DFT results

We ran r2SCAN with HSE06 band edges on Si on Ge's site in BaGeSi3O9 [P-6c2] (in the growth that favours it most) and found that its formation energy with Fermi level at valence band top (charge +1) is -0.75 eV. We ran r2SCAN with HSE06 band edges on a Va_Mg center in olivine-type Mg2GeSe4 (site 4c at 0.23 0.25 0.5, in the growth that favours it most) (remark: further charges may be stable) and found that its formation energy with Fermi level at valence band top (charge +4) is 1.46 eV, its formation energy with Fermi level at valence band top (charge +3) is 1.17 eV, its formation energy with Fermi level at valence band top (charge +2) is 1.08 eV, its formation energy with Fermi level at valence band top (charge 0) is 1.83 eV, its formation energy with Fermi level at valence band top (charge -1) is 2.62 eV and its formation energy with Fermi level at valence band top (charge -2) is 3.61 eV. We ran r2SCAN with HSE06 band edges on an O_i center in cubic Zn4P6ON12 [I-43m] (in equilibrium with the phases into which the crystal would decompose) and found that its formation energy with Fermi level at valence band top (charge 0) is 3.84 eV, its formation energy with Fermi level at valence band top (charge -1) is 6.66 eV and its formation energy with Fermi level at valence band top (charge -2) is 9.78 eV. We ran r2SCAN with HSE06 band edges on a La_Ca center in rhombohedral Sr6CaHf(BO3)6 [R-3] (in the growth that favours it most) (remark: further charges may be stable) and found that its formation energy with Fermi level at valence band top (charge +1) is -3.50 eV. When an In_Cd center in monoclinic CdPtGeO5 [C2/c] (in equilibrium with the phases into which the crystal would decompose) is calculated with r2SCAN with HSE06 band edges (remark: further charges may be stable), the formation energy with Fermi level at valence band top (charge +1) is 0.52 eV and the formation energy with Fermi level at valence band top (charge 0) is 2.33 eV. We ran r2SCAN+rVV10 with HSE06 band edges on a Va_Ag center in tetragonal ordered AgIn0.5Ga0.5Te2 [I-4] (site 2a at 0 0 0, in the growth that favours it most) and found that its formation energy with Fermi level at valence band top (charge 0) is 0.49 eV and its formation energy with Fermi level at valence band top (charge -1) is 0.54 eV. When a Va_Zn center in ZnTe (in the growth that favours it most) is calculated with r2SCAN+rVV10 with HSE06 band edges (remark: further charges may be stable), the formation energy with Fermi level at valence band top (charge +2) is 2.20 eV, the formation energy with Fermi level at valence band top (charge -1) is 1.88 eV and the formation energy with Fermi level at valence band top (charge -2) is 2.54 eV. When a N_O center in orthorhombic HTeO3 [Pna21] (site 4a at 0.23 0.0 0.68, in equilibrium with the phases into which the crystal would decompose) is calculated with r2SCAN+rVV10 with HSE06 band edges, the formation energy with Fermi level at valence band top (charge +1) is 3.48 eV, the formation energy with Fermi level at valence band top (charge 0) is 4.23 eV and the formation energy with Fermi level at valence band top (charge -1) is 5.30 eV.